monoclinic ZrO$_{2}$, (Ti$_{\mathrm{Zr}}$–V$_{\mathrm{O}}$) defect complex / r²SCAN / E(d = 3.61 Å) − E(nearest pair) for q = +2 (lowest found): 0.46 eV / E(d = 3.75 Å) − E(nearest pair) for q = +2 (lowest found): 0.50 eV / E(d = 3.96 Å) − E(nearest pair) for q = +2 (lowest found): 0.52 eV / E(d = 4.31 Å) − E(nearest pair) for q = +2 (lowest found): 0.38 eV / E(d = 4.57 Å) − E(nearest pair) for q = +2 (lowest found): 0.44 eV / E(d = 4.81 Å) − E(nearest pair) for q = +2 (lowest found): 0.49 eV
polar orthorhombic HfO$_{2}$ [#29], (F$_{\mathrm{O}}$–Mg$_{\mathrm{Hf}}$) defect complex / r²SCAN / E(d = 3.26 Å) − E(nearest pair) for q = -1 (lowest found): 0.60 eV / E(d = 3.52 Å) − E(nearest pair) for q = -1 (lowest found): 0.54 eV / E(d = 4.02 Å) − E(nearest pair) for q = -1 (lowest found): 0.59 eV / E(d = 4.34 Å) − E(nearest pair) for q = -1 (lowest found): 0.58 eV / E(d = 4.46 Å) − E(nearest pair) for q = -1 (lowest found): 0.54 eV / E(d = 4.75 Å) − E(nearest pair) for q = -1 (lowest found): 0.60 eV
beta-Ga$_{2}$O$_{3}$, (C$_{\mathrm{O}}$–Cl$_{\mathrm{O}}$) defect complex / r²SCAN / E(d = 4.01 Å) − E(nearest pair) for q = -1 (lowest found): 0.59 eV / E(d = 4.41 Å) − E(nearest pair) for q = -1 (lowest found): 0.76 eV
wurtzite ZnO, (Li$_{\mathrm{Zn}}$–V$_{\mathrm{O}}$) defect complex / r²SCAN / E(d = 3.23 Å) − E(nearest pair) for q = +1 (lowest found): 0.45 eV / E(d = 3.79 Å) − E(nearest pair) for q = +1 (lowest found): 0.52 eV / E(d = 4.57 Å) − E(nearest pair) for q = +1 (lowest found): 0.54 eV
zinc-blende GaAs [#216], (O$_{\mathrm{As}}$–V$_{\mathrm{Ga}}$) defect complex / r²SCAN / E(d = 4.7 Å) − E(nearest pair) for q = -2 (lowest found): 1.14 eV
rutile TiO$_{2}$, (Al$_{\mathrm{Ti}}$–F$_{\mathrm{O}}$) defect complex / r²SCAN (remark: sensitive to the host's soft mode) / E(d = 3.49 Å) − E(nearest pair) for q = 0 (lowest found): 0.15 eV / E(d = 3.56 Å) − E(nearest pair) for q = 0 (lowest found): 0.15 eV / E(d = 4.08 Å) − E(nearest pair) for q = 0 (lowest found): 0.18 eV / E(d = 4.52 Å) − E(nearest pair) for q = 0 (lowest found): 0.12 eV / E(d = 4.57 Å) − E(nearest pair) for q = 0 (lowest found): 0.14 eV
diamond cubic Si [#227], (Sb$_{\mathrm{Si}}$–Te$_{\mathrm{Si}}$) defect complex / r²SCAN / E(d = 3.85 Å) − E(nearest pair) for q = +3 (lowest found): -0.35 eV / E(d = 4.52 Å) − E(nearest pair) for q = +3 (lowest found): -0.47 eV / E(d = 5.45 Å) − E(nearest pair) for q = +3 (lowest found): -0.53 eV